formula	symmetry	functional	remark	result
MoBa3O6	C2/m	r2SCAN meta-GGA	-	lattice constant a 10.50 Å; lattice constant b 6.090 Å; lattice constant c 6.315 Å
KNa5As2	Immm	DFT (PBEsol)	without LO-TO splitting	top optical phonon 238 cm-1
Sr2Mg2Ag4AlIn3	Cm	r2SCAN meta-GGA	-	density of states within about 0.4 eV of the Fermi level 0.382 states/eV per atom; highest zone-centre vibration of the computed cell 253.9 cm⁻¹; energy of mixing from SrMgAg2In2 and SrMgAg2Al2 in the P-3m1 structure 2.390 meV/atom
Fe2Ba2Ge2N	C2/m	r2SCAN meta-GGA	-	plasma frequency 1.79 eV; rms Fermi velocity 2.55 ×10⁵ m/s; resistivity times mean free path 46.2 ×10⁻¹⁶ Ω m²; lowest plasma frequency 1.05 eV; highest plasma frequency 2.45 eV; resistivity times mean free path along best axis 26.9 ×10⁻¹⁶ Ω m²